* DyRh2Ge2 (space group I4/mmm): r²SCAN (remark: metallic, and in good metals electrons carry most of the heat) Pugh's ratio B/G 2.06, longitudinal wave speed c_L 4.97 km/s, transverse speed of sound 2.70 km/s, average sound speed v_avg 3.01 km/s, T_Debye 346 K, minimum phonon thermal conductivity 0.86 W/m·K
* Al4Au2LaSi (space group P4/nmm): r²SCAN (remark: metallic, and in good metals electrons carry most of the heat) Pugh's ratio B/G 1.81, longitudinal wave speed c_L 5.12 km/s, transverse speed of sound 2.89 km/s, average sound speed v_avg 3.21 km/s, T_Debye 357 K, minimum phonon thermal conductivity 0.85 W/m·K
* Sb4Sr3 (space group Fdd2): r²SCAN+rVV10 Pugh's ratio B/G 1.75, longitudinal wave speed c_L 3.42 km/s, transverse speed of sound 1.95 km/s, average sound speed v_avg 2.17 km/s, T_Debye 198 K, minimum phonon thermal conductivity 0.38 W/m·K
* Fe3Si (space group P63/mmc): r²SCAN (remark: metallic, and in good metals electrons carry most of the heat) Pugh's ratio B/G 2.80, longitudinal wave speed c_L 5.91 km/s, transverse speed of sound 2.90 km/s, average sound speed v_avg 3.26 km/s, T_Debye 431 K, minimum phonon thermal conductivity 1.3 W/m·K; vs measured: Fe3Si (Fm-3m): Debye temperature = 437 K (calorimetric)